DFT results

GaZr₂TaO₈ (gallium zirconium tantalum oxide) [P-1, triclinic], (211) surface / DFT-r2SCAN / surface energy 0.92 J m⁻²
K2LiInAs2 [Cmce], (110) surface, 4.9 Å film / DFT-PBEsol / surface energy 0.51 J m⁻²
MgInGaF₆ (magnesium indium gallium fluoride) [P312, trigonal], (11-20) surface, F termination above F and F / DFT-r2SCAN / surface energy 0.46 J m⁻²
Si₂BP(213) [I-42d, tetragonal] / DFT-r2SCAN (remark: may be polar) / surface energy 1.85 J m⁻²
chalcopyrite BeGeAs₂(102) / r2SCAN+rVV10 / surface energy 1.12 J m⁻²
TaV₂O₆ (tantalum vanadium oxide) [P4₂/mnm, tetragonal], (001) surface, VO₂ termination above TaO₂ / DFT-r2SCAN / surface energy 1.40 J m⁻²
BiGeTe₃(11-26) [P-31m, trigonal], 1.5 Te (out of BiGeTe₃) termination above Ge₀.₅Te₁.₅ (out of BiGeTe₃), BiGe₀.₅Te₁.₅ (out of BiGeTe₃), BiGeTe₁.₅ (out of BiGeTe₃) and BiGeTe₃ / r2SCAN+rVV10 / surface energy 0.29 J m⁻²
Sc₂C (scandium carbide) [P-3m1, trigonal], (01-13) surface, Sc termination above C / DFT-r2SCAN / surface energy 1.20 J m⁻²
Y-Ag compound Y₄Ag [I4/mmm, tetragonal], (101) surface, 10.4 Å film / SevenNet-l3i5 (machine-learned potential) / surface energy 0.72 J m⁻²
HfSn₂GeO₈(100) [Cmmm, orthorhombic], 9.9 Å film / LAK (remark: doubtful: it includes the strain energy of another functional's geometry) / surface energy 1.33 J m⁻²
Y5HfN6 [C2/m], (010) surface, 10.1 Å film / DFT-r2SCAN / surface energy 2.16 J m⁻²
BaCaFe₂O₅ (barium calcium iron oxide) [P4/mmm, tetragonal], (101) surface / r2SCAN+U / surface energy 1.00 J m⁻²